Calculated properties

formula; symmetry; system; method; result
Au2S; Pn-3m; temperature: 300, carriers: holes, doping: 19; AMSET in r²SCAN with spin-orbit coupling; AMSET thermopower at room temperature for 10¹⁹ cm⁻³ hole doping 237 μV K⁻¹
Be2ZnS3; Imm2; temperature: 300, bands: hse06, carriers: holes, doping: 19; AMSET (r²SCAN's bands fitted to HSE06's, with spin-orbit coupling); "AMSET thermopower at room temperature for 10¹⁹ cm⁻³ hole doping 282 μV K⁻¹; peak thermoelectric power factor (PF) for holes calculated with AMSET at room temperature 8.6 μW/(cm K²); maximum p-type thermoelectric figure of merit at room temperature (assumed κL) 0.22"